| Formula | Space group | Functional | Theoretical band gap [eV] |
|---|---|---|---|
| Sc₃NiIn₂ | P4/mmm, no. 123 | MS0 | 0.00 |
| BaSrMg2SeS3 | Pmm2 | optB88-vdW | 2.24 |